Formula; Symmetry; System; Method; Remark; Result
Ni₅S₄; I4̄2m, #121; -; r2SCAN + spin-orbit coupling; -; spin magnetisation 0.11 T
alpha-trilithium borate; -; holes; r2SCAN + spin-orbit coupling; -; "Seebeck coefficient at 900 K (doping 1e+18 per cm³) 815 μV/K; Seebeck coefficient at 900 K (doping 1e+19 per cm³) 617 μV/K; Seebeck coefficient at 900 K (doping 1e+20 per cm³) 418 μV/K; Seebeck coefficient at 900 K (doping 1e+21 per cm³) 221 μV/K"
TaTiZn4; Pmmm; -; SOGGA; -; density of states within about 0.2 eV of the Fermi level 0.637 states/eV per atom
LaNp₄O₁₂; C2/m, #12; -; r2SCAN; -; "nearest neighbours (Np–O) 1.88 Å; nearest neighbours (La–O) 2.54 Å"
Zr₃Ni₄As₄; I4̄2m, #121; -; r2SCAN; -; "nearest neighbours (Ni–As) 2.45 Å; nearest neighbours (Zr–Ni) 2.50 Å"
ScCuPb; F4̄3m, #216; -; PBEsol; -; volume 20.3 Å³/atom
amorphous Hf47Zr28Ta13Al12 oxide; -; -; r2SCAN+rVV10; a learned potential made the glass; "harmonic heat capacity (100 K) 0.132 J/(g K); harmonic heat capacity (150 K) 0.202 J/(g K); harmonic heat capacity (200 K) 0.257 J/(g K); harmonic heat capacity (250 K) 0.299 J/(g K); harmonic heat capacity (300 K) 0.330 J/(g K); harmonic heat capacity (400 K) 0.371 J/(g K)"
(101̄1)-oriented NiPt surface; R3̄m, #166; half a layer of Ni termination above Pt; r2SCAN; -; outer atoms move out from slab middle (Ni) -0.24 Å